Computed values

praseodymium yttrium chloride (PrYCl3) [C2/m]
functional: r2SCAN+rVV10
energy separation ΔE to the next valence band: 0.15 eV

intermetallic Sc2InSn2 [P4/mbm]
functional: r2SCAN meta-GGA
wavelength of the reflectance dip: 390 nm
reflectivity at the dip: 53 %

Ti5CN4 [R-3m], (0001) surface, top layer a half layer of Ti, then N, Ti, N and Ti
functional: r2SCAN meta-GGA
work function Φ: 3.72 eV

TlCdTeCl [P3m1]
functional: r2SCAN+rVV10
V_zz(Tl): -0.103 ×10²¹ V/m²
electric field gradient asymmetry η at the thallium nucleus: 0.00
V_zz(Cd): 3.31 ×10²¹ V/m²
electric field gradient asymmetry η at the cadmium nucleus: 0.00
V_zz(Te): -15.9 ×10²¹ V/m²
electric field gradient asymmetry η at the tellurium nucleus: 0.00

Cs4BaSr3Bi4 [I-42m], -0.8% biaxial strain in the (001) plane
functional: r2SCANh
calculated energy band gap: 1.50 eV

C9H6N2OS2 [P-1]
functional: r2SCAN+rVV10
E_f: -0.06 eV atom⁻¹

BaCN2 [P3121]
functional: r2SCAN meta-GGA
average Bader volume per Ba atom: 25.0 Å³
average Bader volume per C atom: 6.7 Å³
average Bader volume per N atom: 17.4 Å³

tungsten ruthenium cobalt silicide (WRu3CoSi5) [P4mm], ε_biax = -2.4% in the (001) plane
functional: mBEEF
electronic density of states near the Fermi level (within about 0.2 eV): 0.439 states/eV per atom

intermetallic BaCu2In [R-3m], Va_Cu⁰ center, 32-atom cell, chemical potentials of the pure elements
functional: HSE06 hybrid DFT
remark: doubtful: it includes the strain energy of another functional's geometry
defect formation enthalpy ΔH_f: 0.48 eV

ordered CoFe2Te0.5Se2.5 [Pm]
functional: r2SCAN meta-GGA
E_f: -0.32 eV atom⁻¹

palladium iridium fluoride (PdIr2F9) [P321], 193Ir Mössbauer parameters
functional: r2SCAN meta-GGA
isomeric shift of iridium referred to Ir metal: -2.45 mm/s

Al2Si2O5(OH)4 [Cc]
functional: r2SCAN+rVV10
DOS effective mass m*_DOS (holes): 11 m_0
N_v at 300 K: 9.8e+20 per cm³
energy separation ΔE to the next valence band: 0.00 eV

BaGeTeO6 [P312], H_i center, at the chemical potential limit most favorable to the defect
functional: r2SCAN with HSE06 band edges
ΔH_f (E_F = E_VBM + E_g/2): 0.44 eV

CoLuO3 perovskite [Pnma]
functional: r2SCAN+U
average electron effective mass: 1.50 m_0

intermetallic Sc3Ir4Sn [R-3m]
functional: r2SCAN meta-GGA
g(E_F): 0.39 per eV per atom

ordered HfCuGe0.5Si0.5As [P-4m2]
functional: LDA (VWN)
calculated energy band gap: 0.00 eV